Calculated properties

[r2SCAN meta-GGA] RbNbCl6 (R-3): r2SCAN E_g w/o SOC = 2.51 eV
[r²SCAN+U] FeGe(BO3)2 (P-1): average second-order on-site IFC of Fe atoms = 148 N/m, average second-order on-site IFC of Ge atoms = 425 N/m, average second-order on-site IFC of B atoms = 622 N/m, average second-order on-site IFC of O atoms = 365 N/m
[HSE06 hybrid DFT] RbFeP2O7 (rubidium iron pyrophosphate) (P2_1/c), (110)-oriented surface, top layer O, then half a plane of Rb2O2 and Rb, from the bulk band edges: E_vac − E_CBM = 3.8 eV
[r²SCAN+U] CuSbF7 (Imma): average net Bader charge per Cu atom = 1.51 e, average net Bader charge per Sb atom = 3.40 e, average net Bader charge per F atom = -0.70 e
[r2SCAN meta-GGA] Mn5Ge2 (Ibam), at 300 K: median mean free path (MFP) of heat-conducting phonons = 11 nm, median velocity of the phonons responsible for heat conduction = 2.3 km s⁻¹, median relaxation time τ of the heat carriers = 4.3 ps
[r2SCAN meta-GGA] Pb2TeO5 (C2/c): 5p orbital population per Te atom (occupied states) = 1.3, normalized first moment of the occupied Te 5p projected density of states about the VBM = -5.58 eV, 2p orbital population per O atom (occupied states) = 5.0, normalized first moment of the occupied O 2p projected density of states about the VBM = -2.68 eV
[HSE06 hybrid DFT] HfZrO4 (HZO) (Pc), vacancy-F pair (V_O–F_O), an ordered alloy: transition level ε(2+/3+) measured from the VBM = 3.63 eV, transition level ε(2+/3+) measured down from the CBM = 1.96 eV, transition level ε(+/2+) measured from the VBM = 3.67 eV, transition level ε(+/2+) measured down from the CBM = 1.91 eV, transition level ε(0/+) measured from the VBM = 4.93 eV, transition level ε(0/+) measured down from the CBM = 0.65 eV
[r²SCAN+rVV10] Zr5Te8 (C2/m): DOS at the Fermi level = 0.44 per eV per atom
[HSE06 with spin–orbit coupling] CaMgS2 (R-3m), hole-type charge carriers: Seebeck coefficient α for a doping density of 1e+18/cm³ at 300 K = 468 μV/K, Seebeck coefficient α for a doping density of 1e+19/cm³ at 300 K = 276 μV/K, Seebeck coefficient α for a doping density of 1e+20/cm³ at 300 K = 130 μV/K, Seebeck coefficient α for a doping density of 1e+21/cm³ at 300 K = 64 μV/K
[r2SCAN meta-GGA] AuZnSn2 (R3m): 5d orbital population per Au atom (occupied states) = 9.7, band center ε_5d − E_F of occupied Au states = -5.01 eV, 3d orbital population per Zn atom (occupied states) = 10, band center ε_3d − E_F of occupied Zn states = -7.67 eV, 5s orbital population per Sn atom (occupied states) = 1.7, band center ε_5s − E_F of occupied Sn states = -6.79 eV
[r²SCAN+rVV10 with HSE06 band edges] MoS2 (0001) (R3m)/MgF2 (101) (P4_2/mnm): barrier height for holes going from MoS2 to MgF2 = 4.91 eV, barrier height for electrons going from MgF2 to MoS2 = -3.31 eV
[PBEsol+D3(BJ)] Sr2Si (distrontium silicide) (Pnma), (110)-oriented surface, 4.3 Å film: E_vac − E_CBM = 0.8 eV
[DFT (PBEsol)] CrMoMn2Rh12 (I4/mmm): density of states N(E) averaged over approximately E_F ± 0.4 eV = 0.941 states/eV per atom, DOS spin polarization near E_F = 29.78 %, maximum atom-resolved spin moment = 3.092 μB
[r²SCAN+rVV10] amorphous B58Ge18Si18Zn6 oxide (remark: a learned potential made the glass; the cells have voids; this method failed its lab check; its conductivities tend to be low): Allen-Feldman thermal conductivity at 100 K = 0.291 W/m·K, Allen-Feldman thermal conductivity at 150 K = 0.369 W/m·K, Allen-Feldman thermal conductivity at 200 K = 0.422 W/m·K, Allen-Feldman thermal conductivity at 250 K = 0.462 W/m·K, Allen-Feldman thermal conductivity at 400 K = 0.546 W/m·K, Allen-Feldman thermal conductivity at 500 K = 0.585 W/m·K
[r²SCAN shifted to the HSE06 gap] Ca5Si2N6 (C2/m): static refractive index n(0) = 2.12, optical permittivity ε_opt = 4.49, index of refraction n for 589 nm light = 2.19, birefringence Δn at long wavelengths = 0.041, birefringence Δn at 589 nm = 0.061, Abbe coefficient = 22
[r2SCAN meta-GGA] Mn2Al5 (P6_3/mmc): ΔE_f = -0.2 eV per atom
[r²SCAN+rVV10] C7H5CuN4S (P2_1/c): E_hull = 295 meV per atom, cohesion energy = 5.00 eV per atom, density = 2.03 g/cc
[r2SCAN meta-GGA] BeZn2SeTe2 (P3m1): min. optical phonon freq. at Γ (imag. as negative) = 43.94 cm^-1
[r2SCAN meta-GGA] Ta3Mo2Rh (Cmmm): worst-axis ρ_0λ = 17.7 ×10⁻¹⁶ Ω m²
[HSE06 hybrid DFT] Ta2WSiC4 (P3m1): bulk modulus = 234 GPa
[r2SCAN meta-GGA] Zr2NiZn3 (P63/mmc): lightness in the CIE L*a*b* color space = 78, CIELAB a* = 3, b* coordinate in CIELAB colour space = 3, C* (CIELAB color) = 4
[r²SCAN+rVV10] C8H26Br6O4S4Te (P-1): m_e* along a = 1.3 m0, electron effective mass m_e* (25° off the b-axis) = 25 m0
[r²SCAN+D3(BJ)] C6H3Cl3 (C2/c), at 4 GPa: electron band mass = 2.19 m0
[r2SCAN meta-GGA] CaPd2As2 (I4/mmm): single-crystal elastic constant C11 = 143 GPa, single-crystal elastic constant C12 = 58.3 GPa, single-crystal elastic constant C13 = 82.8 GPa, single-crystal elastic constant C33 = 152 GPa, single-crystal elastic constant C44 = 34.9 GPa, single-crystal elastic constant C66 = 17.7 GPa